Calculated properties

Within DFT (r2SCAN), tetragonal GaZn3Ir4 (space group I4/mmm) is found to have an interband ε2 (3 eV) of 12 and an interband ε2 (5 eV) of 5.6.